Na2CuAs in #63 by ensemble Monte Carlo (on r2SCAN's valleys corrected by HSE06) (remark: with imaginary phonons left out) → (v_peak − v_d(2E_peak))/v_peak for electrons 27 %, maximum of the electron velocity–field curve 1.15 10⁷ cm/s, electric field to reach 90% of the maximum electron drift velocity 37 kV/cm, longitudinal electron mobility (∥ E, Monte Carlo) 310 cm2/V·s, field E_peak of maximum electron drift velocity 52 kV/cm, average electron energy at 100 kV/cm 0.656 eV